Simulation summary

| compound | symmetry | functional | ω$_{p}$ [eV] | Fermi-surface rms average of v$_{F}$ [×10⁵ m/s] | product of electrical resistivity ρ and carrier mean free path λ [×10⁻¹⁶ Ω m²] | minimum plasma energy ħω_p [eV] | largest principal value of ω$_{p}$ [eV] | resistivity scaling figure of merit ρλ for the best axis [×10⁻¹⁶ Ω m²] |
|---|---|---|---|---|---|---|---|---|
| Sr$_{2}$MgAl$_{3}$Ge$_{4}$ | P-4m2, No. 115 | r2SCAN | 5.37 | 9.55 | 17.9 | 1.55 | 6.48 | 12.6 |